{"compound": "C₁₆H₁₈Cl₂O₂Sn", "space_group": "P1̄", "method": "HSE06", "calculated minimum direct band gap [eV]": 4.34, "calculated SOC-corrected band gap [eV]": 4.25, "calculated direct band gap with SOC [eV]": 4.35}
{"compound": "strontium scandate (SrSc₂O₄)", "space_group": "Pnma", "method": "r2SCAN", "calculated minimum direct band gap [eV]": 4.01}